derived from AMSET without the carriers' screening of phonons (r2SCAN's bands fitted to HSE06's, with spin-orbit coupling), and from the phonons' Boltzmann equation (r2SCAN) predicts that Zn2VN3 in Cmc21 has a peak figure of merit with holes at 600 K for the lattice scaled from 300 K of 0.0409.
HSE06 + spin-orbit coupling predicts that holes in Cs2NaAsO4 in P21/m (remark: The holes are so heavy that they may hop rather than move in bands, which the calculation assumes) has a highest power factor over relaxation time (300 K) of 10 ×10¹⁰ W/(m K² s), a highest power factor over relaxation time (600 K) of 14 ×10¹⁰ W/(m K² s) and a highest power factor over relaxation time (900 K) of 13 ×10¹⁰ W/(m K² s).
DD-RSH-CAM predicts that PdLiKCl6 in #149 (-0.8% biaxial strain in the (11-20) plane) has a calculated band gap of 4.21 eV.
r2SCAN+rVV10 predicts that C10H10O5Pb in #2 has a bulk over shear modulus of 1.90, a longitudinal sound speed of 3.30 km/s, a transverse sound speed of 1.83 km/s, a mean sound speed of 2.04 km/s, a Debye temperature of 286 K and a minimum lattice thermal conductivity of 0.86 W/(m K).
HSE06 + spin-orbit coupling gives holes in W2ZnLa2Ba2O12 in #148 a highest power factor over relaxation time (300 K) of 13 ×10¹⁰ W/(m K² s), a highest power factor over relaxation time (600 K) of 16 ×10¹⁰ W/(m K² s) and a highest power factor over relaxation time (900 K) of 16 ×10¹⁰ W/(m K² s).
r2SCAN gives NiAg2Sr2O2Se2 in #139 a net moment of 0.00 μB/atom.
r2SCAN+rVV10 with HSE06 band edges predicts that Te_As in SnSr3As4 in #62 (site 4c at 0.02 0.25 0.39, in the growth that favours it most) (remark: further charges may be stable) has a formation energy with Fermi level in mid gap of 0.90 eV.
r2SCAN+rVV10 gives C9H9BN6O3 in P63/m a quadrupole coupling size (O) of 6.13 MHz and a highest NQR line (O) of 1.81 MHz.